DFT results

Formula & Space group & System & Method & Result \\
\hline
K$_2$NaOI & P4/mmm, #123 & - & SevenNet-l3i5 (machine-learned potential) & V/N 28.2 Å3/atom \\
C9H12ClN & P-1 & - & r2SCAN+rVV10 & average C Bader charge 0.10 e; average H Bader charge 0.10 e; average N Bader charge -1.32 e; average Cl Bader charge -0.79 e \\
diamond-cubic germanium & Fd$\bar{3}$m, #227 & substitutional C impurity, growth conditions most conducive to defect formation & r2SCAN with HSE06 band edges & energy of defect formation with the Fermi level at the gap centre 2.55 eV \\
BaFe$_2$PAs & I4mm, #107 & - & r2SCAN meta-GGA & density of states within about 0.2 eV of the Fermi energy 0.555 states/eV per atom \\